First-principles data

| Crystal | Symmetry | Method | Remark | Formation energy [eV per atom] |
|---|---|---|---|---|
| Fe₃Pt₂ | #194 | rMS-RPBEl | doubtful: it includes the strain energy of another functional's geometry | 0.27 |